Compound  Space group  Method  per-atom electron population of the occupied Hg(5d) states  Occupied Hg 5d band center relative to the valence band maximum [eV]  per-atom electron population of the occupied Cd(4d) states  Occupied Cd 4d band center relative to the valence band maximum [eV]  per-atom electron population of the occupied Mn(3d) states  Occupied Mn 3d band center relative to the valence band maximum [eV]
MnCdHg2O6  P-1, #2  r²SCAN+U  9.7  -5.99  9.9  -7.05  4.8  -5.00